First-principles data

With r2SCAN, we obtain for tetragonal intermetallic Sc₂Au₂Al [P4/mbm] a principal component of the electric field gradient at the scandium site of 2.72 ×10²¹ V/m², a Sc quadrupolar asymmetry parameter ηQ of 0.64, an absolute value of eQV_zz/h at the scandium nucleus of 14.4 MHz, a highest Sc NQR frequency of 2.96 MHz, a principal component of the electric field gradient at the aluminum site of 1.64 ×10²¹ V/m² and an Al quadrupolar asymmetry parameter ηQ of 0.00.

With r2SCAN, we obtain for Ba4ZnIr3O12 [R-3m] a principal component of the electric field gradient at the zinc site of 0.53 ×10²¹ V/m², a Zn quadrupolar asymmetry parameter ηQ of 0.00, an absolute value of eQV_zz/h at the zinc nucleus of 1.56 MHz and a highest Zn NQR frequency of 0.467 MHz.

With r2SCAN, we obtain for hexagonal intermetallic LaNi₄Ga₆ [P6̄m2] a principal component of the electric field gradient at the lanthanum site of -8.18 ×10²¹ V/m², a La quadrupolar asymmetry parameter ηQ of 0.00, an absolute value of eQV_zz/h at the lanthanum nucleus of 40.7 MHz and a highest La NQR frequency of 8.73 MHz.

With r2SCAN, we obtain for YMg4Pd2 [P42/mnm] a principal component of the electric field gradient at the palladium site of 5.35 ×10²¹ V/m², a Pd quadrupolar asymmetry parameter ηQ of 0.46, an absolute value of eQV_zz/h at the palladium nucleus of 85.3 MHz and a highest Pd NQR frequency of 24.6 MHz.

With r2SCAN+U+rVV10, we obtain for orthorhombic K₂CuBr₂Cl₂ [Fmmm] a principal component of the electric field gradient at the chlorine site of 12.6 ×10²¹ V/m², a Cl quadrupolar asymmetry parameter ηQ of 0.36, an absolute value of eQV_zz/h at the chlorine nucleus of 24.8 MHz and a highest Cl NQR frequency of 12.7 MHz.

With r2SCAN, we obtain for tetragonal YCo₂GeSi [I4mm] a principal component of the electric field gradient at the germanium site of 4.86 ×10²¹ V/m², a Ge quadrupolar asymmetry parameter ηQ of 0.00, an absolute value of eQV_zz/h at the germanium nucleus of 23.0 MHz, a highest Ge NQR frequency of 3.84 MHz, a principal component of the electric field gradient at the silicon site of 3.07 ×10²¹ V/m² and a Si quadrupolar asymmetry parameter ηQ of 0.00.

With r2SCAN, we obtain for hexagonal Zr₄C₂SbP [P6̄m2] a principal component of the electric field gradient at the carbon site of 0.16 ×10²¹ V/m², a C quadrupolar asymmetry parameter ηQ of 0.00, a principal component of the electric field gradient at the antimony site of -25.0 ×10²¹ V/m², a Sb quadrupolar asymmetry parameter ηQ of 0.00, an absolute value of eQV_zz/h at the antimony nucleus of 328 MHz and a highest Sb NQR frequency of 98.5 MHz.

Calculations on tetragonal intermetallic NbRhPd₂ [P4/mmm] with r2SCAN yield a principal component of the electric field gradient at the palladium site of -7.02 ×10²¹ V/m², a Pd quadrupolar asymmetry parameter ηQ of 0.32, an absolute value of eQV_zz/h at the palladium nucleus of 112 MHz and a highest Pd NQR frequency of 33.0 MHz.

Calculations on Mg2Hf2Rh3 [R-3m] with r2SCAN yield a principal component of the electric field gradient at the magnesium site of -1.37 ×10²¹ V/m², a Mg quadrupolar asymmetry parameter ηQ of 0.00, an absolute value of eQV_zz/h at the magnesium nucleus of 6.58 MHz, a highest Mg NQR frequency of 1.97 MHz, a principal component of the electric field gradient at the hafnium site of 20.5 ×10²¹ V/m² and a Hf quadrupolar asymmetry parameter ηQ of 0.00.

Calculations on tetragonal K₂NaMnF₆ (potassium sodium manganese fluoride) [I4/mmm] with r2SCAN+U yield a principal component of the electric field gradient at the potassium site of 0.69 ×10²¹ V/m², a K quadrupolar asymmetry parameter ηQ of 0.00, an absolute value of eQV_zz/h at the potassium nucleus of 1.00 MHz, a highest K NQR frequency of 0.501 MHz, a principal component of the electric field gradient at the sodium site of -0.61 ×10²¹ V/m² and a Na quadrupolar asymmetry parameter ηQ of 0.00.

With r2SCAN, we obtain for monoclinic intermetallic Mn₆Fe₂Co [P2₁/m] a principal component of the electric field gradient at the cobalt site of -0.82 ×10²¹ V/m², a Co quadrupolar asymmetry parameter ηQ of 0.25, an absolute value of eQV_zz/h at the cobalt nucleus of 8.28 MHz and a highest Co NQR frequency of 1.76 MHz.

With r2SCAN+U, we obtain for rhombohedral Fe₃W(PO₄)₆ [R3] a principal component of the electric field gradient at the tungsten site of 1.30 ×10²¹ V/m² and a W quadrupolar asymmetry parameter ηQ of 0.00.

Calculations on hexagonal TiIrSi (titanium iridium silicide) [P6̄2m] with r2SCAN yield a principal component of the electric field gradient at the titanium site of -0.62 ×10²¹ V/m², an absolute value of eQV_zz/h at the titanium nucleus of 3.71 MHz and a highest Ti NQR frequency of 0.792 MHz.

With r2SCAN, we obtain for orthorhombic Ti₂NbN₃ (titanium niobium nitride) [Immm] a principal component of the electric field gradient at the titanium site of 0.74 ×10²¹ V/m², a Ti quadrupolar asymmetry parameter ηQ of 0.34, an absolute value of eQV_zz/h at the titanium nucleus of 4.44 MHz, a highest Ti NQR frequency of 0.942 MHz, a principal component of the electric field gradient at the niobium site of -3.50 ×10²¹ V/m² and a Nb quadrupolar asymmetry parameter ηQ of 0.29.

With r2SCAN, we obtain for tetragonal K₂LiSbO₄ [I4̄] a principal component of the electric field gradient at the lithium site of 0.158 ×10²¹ V/m², a Li quadrupolar asymmetry parameter ηQ of 0.00, an absolute value of eQV_zz/h at the lithium nucleus of 0.153 MHz, a highest Li NQR frequency of 0.076 MHz, a principal component of the electric field gradient at the antimony site of 3.70 ×10²¹ V/m² and a Sb quadrupolar asymmetry parameter ηQ of 0.00.

With r2SCAN+rVV10, we obtain for monoclinic C₁₄H₁₄N₄O₄Zn [Cc] a principal component of the electric field gradient at the zinc site of 2.49 ×10²¹ V/m², a Zn quadrupolar asymmetry parameter ηQ of 0.93, an absolute value of eQV_zz/h at the zinc nucleus of 7.36 MHz and a highest Zn NQR frequency of 1.97 MHz.